Calculated properties

r²SCAN+U+rVV10 gives manganese(IV) oxyhydroxide (MnO(OH)2) (Cm, No. 8) a cell volume of 193.7 Å³ and a number of formula units Z of 4.
r2SCAN predicts that Ti4Mn3Al (P4/mmm, No. 123) has a cell volume (8 atoms) of 113.9 Å³.
r2SCAN gives Fe3RhN (Pm-3m, No. 221) a cell volume (Z = 1) of 56.71 Å³.
PBE+U gives Ba3Sr2V5O14 (P1, No. 1) a cell volume of 349.7 Å³ and a number of atoms in the cell of 24.